Computed values

NaAu2 in Fd-3m, No. 227
functional: SevenNet-0 (machine-learned potential)
cell volume V: 504.0 Å³
number of atoms in the cell: 24
volume per atom: 21.00 Å³

Mn5Ga in Cmmm, No. 65
functional: DFT (PBEsol)
cell volume V (Z = 2): 133.3 Å³

CaCd2As2 in P-3m1, No. 164
functional: PET-OMAD-S (machine-learned potential)
cell volume V (5 atoms): 117.3 Å³

MnFe5Co6 in Cmmm, No. 65
functional: DFT (PBEsol)
remark: doubtful
cell volume V: 252.7 Å³
number of formula units Z: 2
volume per atom: 10.53 Å³

α-BeH2 in Ibam
functional: DFT (PBE)
cell volume V (36 atoms): 284.4 Å³

Pb6ZnTe7 in I4/mmm, No. 139
functional: GFN1-xTB (tight binding)
cell volume V: 829.8 Å³
number of formula units Z: 2

NiSbAs in P2/m, No. 10
functional: r2SCAN meta-GGA
cell volume V (Z = 2): 112.4 Å³

HfMoTi2N4 in Pmmm, No. 47
functional: r2SCAN meta-GGA
cell volume V: 82.14 Å³
number of atoms in the cell: 8

Ba4Ta2O9 in P63/m
functional: r2SCAN meta-GGA
cell volume V (Z = 2): 531.7 Å³

InSnO3 in P-31m, No. 162
functional: r2SCAN meta-GGA
cell volume V: 172.1 Å³
number of atoms in the cell: 10
volume per atom: 17.21 Å³

RhPt in R-3m
functional: DFT-LDA
cell volume V (hexagonal axes, Z = 3): 84.28 Å³

In2GaPAs2 in Imm2, No. 44
functional: MACE-MPA-0 (machine-learned potential)
cell volume V: 318.4 Å³
number of atoms in the cell: 12
volume per atom: 26.53 Å³

eta-carbide Mo3Mn3C
functional: r2SCAN meta-GGA
cell volume V: 1449 Å³
number of atoms in the cell: 112

LiO in P4_2/mmc, No. 131
functional: DFT-LDA
cell volume V (4 atoms): 40.82 Å³

Sc5As4Te in Immm, No. 71
functional: r2SCAN meta-GGA
cell volume V: 429.4 Å³
number of atoms in the cell: 20
volume per atom: 21.47 Å³

CaAl2O4 in P2_1, No. 4
functional: r2SCAN meta-GGA
cell volume V (28 atoms): 356.7 Å³

Ba2CuO2Br in R-3m
functional: MACE-MPA-0 (machine-learned potential)
cell volume V (hexagonal axes, Z = 3): 489.6 Å³

AuCuIn2Te4 in C2
functional: r2SCAN meta-GGA
cell volume V: 508.1 Å³
number of formula units Z: 2

TiSn7O16 in Immm
functional: r2SCAN meta-GGA
cell volume V: 570.2 Å³
number of atoms in the cell: 48

RbAlS2 in C2/c, No. 15
functional: r2SCAN meta-GGA
cell volume V: 456.2 Å³
number of atoms in the cell: 16
volume per atom: 28.51 Å³

ordered PbS0.5Se0.25Te0.25 in P4mm, No. 99
functional: r2SCAN meta-GGA
cell volume V (8 atoms): 239.7 Å³

K2H2IBr3 in P3m1, No. 156
functional: DFT (PBEsol)
cell volume V (Z = 1): 303.5 Å³
volume per atom: 37.94 Å³

SrGa4 in I4/mmm
functional: r2SCAN meta-GGA
cell volume V (Z = 2): 209.3 Å³

WMoIrCu in Pmmm
functional: HSE06 hybrid DFT
cell volume V: 56.71 Å³
number of atoms in the cell: 4
volume per atom: 14.18 Å³

ordered MgSn0.5Ge0.5O3 in R3, No. 146
functional: rigid-ion Morse (force field)
cell volume V (hexagonal axes, 30 atoms): 319.8 Å³

Sr2GaAuN in P4/mmm, No. 123
functional: r2SCAN+SOC
cell volume V (5 atoms): 112.3 Å³
volume per atom: 22.46 Å³

InAsS3Se in P1, No. 1
functional: HSE06 hybrid DFT
cell volume V (6 atoms): 166.6 Å³

SnSi2O6 in C222, No. 21
functional: SevenNet-0 (machine-learned potential)
cell volume V (Z = 2): 297.9 Å³

Sr4Be2ZrSi3O14 in Cm, No. 8
functional: r2SCAN meta-GGA
cell volume V (48 atoms): 633.6 Å³
volume per atom: 13.20 Å³

TiHf2ZrSi4 in Pmmm
functional: DFT (PBEsol)
cell volume V (8 atoms): 131.4 Å³

GeSi2O6 in C222, No. 21
functional: r2SCAN meta-GGA
cell volume V (Z = 2): 260.7 Å³
volume per atom: 14.48 Å³

V3Co4Ge2Si2 in Immm, No. 71
functional: r2SCAN+rVV10
cell volume V (22 atoms): 268.8 Å³
volume per atom: 12.22 Å³